First-principles data

| formula | symmetry | theory | remark | result |
|---|---|---|---|---|
| AuCu2Ge4 | C2/m | r2SCAN meta-GGA | - | lightness in the CIE L*a*b* color space 89; a* value -1; CIELAB b* 0.00; CIELAB chroma C* 1 |
| WGeSi | C2/c | r2SCAN meta-GGA | - | volumetric mass density 11.07 g cm⁻³; average nearest-neighbor distance 2.618 Å; cell parameter a 4.661 Å; b-axis lattice constant 8.119 Å; lattice parameter c 5.072 Å; β angle of the conventional unit cell 117.2 degrees |
| tetragonal Ba4Sb2O (001) on SiC (110) [F-43m] | - | r²SCAN+rVV10 with HSE06 band edges | - | valence band lineup (Ba4Sb2O measured from SiC) 1.82 eV; conduction band lineup (Ba4Sb2O measured from SiC) 0.55 eV |
| Pb2(SO4)F2 (lead fluoride sulfate) | C2/c | r²SCAN shifted to the HSE06 gap with spin–orbit coupling | - | energy at which direct absorption first reaches 1 per micrometre 4.66 eV; calculated absorption onset relative to the band gap 0.13 eV; energy at which direct absorption first reaches 10 per micrometre 5.05 eV; direct contribution to the absorption coefficient at 589 nm 0.00 per μm; ideal solar conversion efficiency of a 0.5 micron thick PV cell without phonon-assisted absorption 0.0 % |
| Mn3H2F8 | C2/m | r²SCAN+U | the magnetic order is undecided | maximum local magnetic moment 4.26 μ_B; spontaneous magnetization 0.38 T; magnetic energy difference ΔE = E_other − EFM (lowest-energy other order) -12 meV per magnetic atom |
| RhSr5Cl5 | C2/m | r²SCAN+rVV10 | - | effective hole mass parallel to b 0.61 mₑ; mh at 12° to the (001) plane normal 0.86 mₑ; valence-band hole effective mass at an angle of 12° to a 2.8 mₑ |
| MgCu2O4 | Cmcm | r2SCAN meta-GGA | - | bulk elastic modulus 186 GPa |
| Sn3Ni4La2Sb | P-4m2 | r2SCAN meta-GGA | - | density of states at the Fermi level 0.58 per eV per atom |
| MoTa5 | C2/m | r2SCAN meta-GGA | - | cell parameter a 10.37 Å; b-axis lattice constant 3.252 Å; lattice parameter c 6.595 Å; volumetric mass density 15.74 g cm⁻³; average nearest-neighbor distance 2.789 Å; β angle of the conventional unit cell 108.4 degrees |
| Sr2CuSn3 | Cm | HSE06 hybrid DFT | - | formation energy from the elements -0.45 eV/atom |
| Rb2OsBr5Cl | I4mm | r²SCAN+rVV10 | - | me* 8.70 mₑ |
| TiPt7Si2 | I4/mmm | r2SCAN meta-GGA | - | lightness in the CIE L*a*b* color space 82; a* value 0.00; CIELAB b* 2; CIELAB chroma C* 2 |